Computed values

Crystal & Space group & Theory & Result \\
\hline
PrCm₅N₆ & #12 & r2SCAN & net magnetisation without the 4f contribution 34.94 μB per formula unit; magnetic polarization J with 4f moments omitted 2.09 T; spin polarization P at EF (%, excl. 4f moments) 47 \\
NdCu₃Fe₄O₁₂ & #204 & r2SCAN+U & net magnetisation without the 4f contribution 0.00 μB per formula unit \\